First-principles data

Calculations on V3Cr3GaGe (Ia-3) with r2SCAN, quasi-harmonic to first order, at constant pressure, with the electrons' part, if any yield a heat capacity at constant pressure at 300 K (r2SCAN) of 188.0 J/(mol K).
With r2SCAN, we obtain for Ca2La2Ru (P4/mmm) an E_hull of 49 meV/atom, a cohesive energy of 3.81 eV/atom, a N(E_F) of 0.74 per eV per atom, an unenhanced Sommerfeld coefficient γ of 8.75 mJ/(mol K²) and a theoretical density of 4.27 g/cm³.
With r2SCAN, we obtain for CoNi2CuN (P4/mmm) an E_hull of 26 meV/atom, a cohesive energy of 4.54 eV/atom, a N(E_F) of 0.57 per eV per atom, an unenhanced Sommerfeld coefficient γ of 6.65 mJ/(mol K²) and a theoretical density of 8.23 g/cm³.
Calculations on ZrRu3C (No. 221) with a learned potential, harmonic, at constant volume, on a structure that the potential relaxed and DFT didn't yield a harmonic heat capacity at 298 K by a learned potential of 105.0 J/(mol K).
Calculations on ordered InP0.25As0.75 (No. 115) with PET-OMAD-S (machine-learned potential) yield a lowest optical phonon frequency at Γ (imaginary shown as negative) of 46.50 cm⁻¹, an isotropically averaged linear thermal expansion coefficient (TEC) at 300 K of 4.961 ×10⁻⁶ K⁻¹, a mode-averaged Grüneisen parameter at T = 300 K of 0.582, a constant-pressure heat capacity at 300 K of 47.18 J/(mol K) and an entropy at 298.15 K of 75.02 J/(mol K).
With PBEsol+DMFT, we obtain for FeN4 (P-1) (-1% biaxial strain in the (001) plane) a Sommerfeld coefficient γ of 5.265 mJ/(mol K²).
Calculations on YRhC2 (No. 5) with PBEsol+DMFT yield a Sommerfeld coefficient γ of 1.928 mJ/(mol K²).
With r2SCAN, we obtain for Ca2H3Br (No. 164) a constant-volume heat capacity at 50 K of 27.0 J/(mol K), a constant-volume heat capacity at 100 K of 54.0 J/(mol K), a constant-volume heat capacity at 200 K of 76.8 J/(mol K), a constant-volume heat capacity at 298 K of 94.2 J/(mol K), a constant-volume heat capacity at 600 K of 126.0 J/(mol K) and a constant-volume heat capacity at 1000 K of 139.8 J/(mol K).
With r2SCAN+rVV10, we obtain for BaSrNI (R-3m) a vibrational entropy at 50 K of 25.6 J/(mol K), a vibrational entropy at 100 K of 66.8 J/(mol K), a vibrational entropy at 200 K of 123.6 J/(mol K), a vibrational entropy at 298 K of 160.8 J/(mol K), a vibrational entropy at 600 K of 228.8 J/(mol K) and a vibrational entropy at 1000 K of 279.2 J/(mol K).
With PBEsol+DMFT, we obtain for titanium nitride (TiN) (No. 187) (same cell size and shape as MoN) a Sommerfeld coefficient γ of 8.962 mJ/(mol K²). As measured, unstrained TiN (B1, Fm-3m) has a Sommerfeld coefficient of 3.3 mJ/(mol K²) (low-temperature specific heat).
With PBEsol+DMFT, we obtain for FePb4 (No. 124) (same cell size and shape as FeSn4) a Sommerfeld coefficient γ of 9.935 mJ/(mol K²).
Calculations on UVC2 (Pnma) with r2SCAN yield an E_hull of 0.0 meV/atom, a cohesive energy of 6.82 eV/atom, a N(E_F) of 0.79 per eV per atom, an unenhanced Sommerfeld coefficient γ of 7.48 mJ/(mol K²), a theoretical density of 10.93 g/cm³ and a formation energy with SOC of -0.528 eV/atom.
With r2SCAN, we obtain for Pt2AuIn (I4/mmm) an E_hull of 40 meV/atom, a cohesive energy of 4.64 eV/atom, a N(E_F) of 0.27 per eV per atom, an unenhanced Sommerfeld coefficient γ of 2.56 mJ/(mol K²), a theoretical density of 17.31 g/cm³ and a formation energy with SOC of -0.321 eV/atom.
Calculations on low quartz (silica) (SiO2) (at 3 gigapascals) with PBEsol yield a lowest optical phonon frequency at Γ (imaginary shown as negative) of 134.8 cm⁻¹, an isotropically averaged linear thermal expansion coefficient (TEC) at 300 K of 8.323 ×10⁻⁶ K⁻¹, a linear thermal expansivity normal to the c-axis at 300 K of 9.836 ×10⁻⁶ K⁻¹, a linear thermal expansion coefficient parallel to the c axis at 300 K of 5.297 ×10⁻⁶ K⁻¹, a mode-averaged Grüneisen parameter at T = 300 K of 0.569 and a constant-pressure heat capacity at 300 K of 44.76 J/(mol K). Experiment gives SiO2 (alpha, P3121) at ambient pressure a heat capacity of 44.43 J/(mol K) (298 K). Experiment gives SiO2 (low quartz, P3121) at ambient pressure a linear thermal expansion coefficient of 14 10⁻⁶/K (along c, 273 to 833 K). Experiment gives SiO2 (quartz, P3121) at ambient pressure a linear thermal expansion coefficient of 14 10⁻⁶/K (quartz sand) and a linear thermal expansion coefficient of 14 10⁻⁶/K (in the basal plane, typical value). Experiment gives SiO2 (α-quartz, P3121) at ambient pressure a Grüneisen parameter of 0.667 (293 K, from measured expansion, bulk modulus and heat capacity).
Calculations on AlIrF6 (No. 148) with r2SCAN yield a constant-volume heat capacity at 50 K of 20.0 J/(mol K), a constant-volume heat capacity at 100 K of 60.0 J/(mol K), a constant-volume heat capacity at 200 K of 121.6 J/(mol K), a constant-volume heat capacity at 298 K of 153.6 J/(mol K), a constant-volume heat capacity at 600 K of 185.6 J/(mol K) and a constant-volume heat capacity at 1000 K of 194.4 J/(mol K).
Calculations on W2RhIr (No. 25) with r2SCAN yield an E_hull of 24 meV/atom, a cohesive energy of 7.35 eV/atom, a N(E_F) of 0.64 per eV per atom, an unenhanced Sommerfeld coefficient γ of 6.04 mJ/(mol K²), a theoretical density of 18.65 g/cm³ and a formation energy with SOC of -0.219 eV/atom.
With r2SCAN, we obtain for Rh7Bi4S4 (No. 12) an E_hull of 8 meV/atom, a cohesive energy of 4.34 eV/atom, a N(E_F) of 0.51 per eV per atom, an unenhanced Sommerfeld coefficient γ of 18.0 mJ/(mol K²), a theoretical density of 9.69 g/cm³ and a formation energy with SOC of -0.365 eV/atom.
With r2SCAN+rVV10, we obtain for KLaTe2 (No. 166) a vibrational entropy at 50 K of 32.8 J/(mol K), a vibrational entropy at 100 K of 82.4 J/(mol K), a vibrational entropy at 200 K of 145.2 J/(mol K), a vibrational entropy at 298 K of 184.0 J/(mol K), a vibrational entropy at 600 K of 253.2 J/(mol K) and a vibrational entropy at 1000 K of 304.0 J/(mol K).
With r2SCAN, we obtain for AgGa2 (No. 164) an E_hull of 53 meV/atom, a cohesive energy of 2.80 eV/atom, a N(E_F) of 0.26 per eV per atom, an unenhanced Sommerfeld coefficient γ of 1.80 mJ/(mol K²) and a theoretical density of 7.97 g/cm³.
Calculations on Hf2NbGa (No. 123) with PBEsol+DMFT yield a Sommerfeld coefficient γ of 9.736 mJ/(mol K²).
With r2SCAN, we obtain for Zr3Ni2PdAl3 (P-62m) an E_hull of 15 meV/atom, a cohesive energy of 5.29 eV/atom, a N(E_F) of 0.41 per eV per atom, an unenhanced Sommerfeld coefficient γ of 8.82 mJ/(mol K²) and a theoretical density of 6.46 g/cm³.
With r2SCAN, we obtain for MgTaB4 (No. 71) an E_hull of 37 meV/atom, a cohesive energy of 6.25 eV/atom, a N(E_F) of 0.17 per eV per atom, an unenhanced Sommerfeld coefficient γ of 2.40 mJ/(mol K²), a theoretical density of 7.51 g/cm³ and a formation energy with SOC of -0.504 eV/atom.
With r2SCAN, we obtain for Ba3ScPu2O9 (No. 164) an E_hull of 20 meV/atom, a cohesive energy of 6.16 eV/atom, a N(E_F) of 0.74 per eV per atom, an unenhanced Sommerfeld coefficient γ of 26.4 mJ/(mol K²), a theoretical density of 7.65 g/cm³ and a formation energy with SOC of -3.386 eV/atom.
With PBEsol+DMFT, we obtain for NiPdZn2As2 (No. 115) (under uniaxial strain of +1.5% in the [100] direction) a Sommerfeld coefficient γ of 5.310 mJ/(mol K²).
With PBEsol+DMFT, we obtain for Ta7Ni (I4/mmm) a Sommerfeld coefficient γ of 12.792 mJ/(mol K²).
With r2SCAN, we obtain for BaPt3As (Cmcm) an E_hull of 65 meV/atom, a cohesive energy of 5.11 eV/atom, a N(E_F) of 0.49 per eV per atom, an unenhanced Sommerfeld coefficient γ of 5.75 mJ/(mol K²), a theoretical density of 12.99 g/cm³ and a formation energy with SOC of -0.679 eV/atom.
With PBEsol+DMFT, we obtain for NbW2Al5 (P4/mmm) a Sommerfeld coefficient γ of 13.328 mJ/(mol K²).
Calculations on ordered Mg0.5Zn0.5Se (No. 33) with r2SCAN+rVV10 yield a vibrational entropy at 50 K of 9.0 J/(mol K), a vibrational entropy at 100 K of 24.8 J/(mol K), a vibrational entropy at 200 K of 50.6 J/(mol K), a vibrational entropy at 298 K of 68.6 J/(mol K), a vibrational entropy at 600 K of 102.2 J/(mol K) and a vibrational entropy at 1000 K of 127.4 J/(mol K).
With r2SCAN, we obtain for MnZr3Se6 (No. 148) an E_hull of 0.0 meV/atom, a cohesive energy of 5.01 eV/atom, a N(E_F) of 0.35 per eV per atom, an unenhanced Sommerfeld coefficient γ of 8.1 mJ/(mol K²) and a theoretical density of 5.70 g/cm³.
Calculations on Ni5Pd2Pt5 (No. 12) with r2SCAN yield an E_hull of 50 meV/atom, a cohesive energy of 5.05 eV/atom, a N(E_F) of 1.05 per eV per atom, an unenhanced Sommerfeld coefficient γ of 29.6 mJ/(mol K²), a theoretical density of 15.19 g/cm³ and a formation energy with SOC of -0.058 eV/atom.
Calculations on ScMgSi (No. 139) with r2SCAN yield an E_hull of 61 meV/atom, a cohesive energy of 4.00 eV/atom, a N(E_F) of 0.32 per eV per atom, an unenhanced Sommerfeld coefficient γ of 2.25 mJ/(mol K²) and a theoretical density of 2.81 g/cm³.
Calculations on Tl3AuO6 (P-1) with r2SCAN yield an E_hull of 24 meV/atom, a cohesive energy of 3.29 eV/atom, a N(E_F) of 0.019 per eV per atom, an unenhanced Sommerfeld coefficient γ of 0.5 mJ/(mol K²), a theoretical density of 10.97 g/cm³ and a formation energy with SOC of -0.600 eV/atom.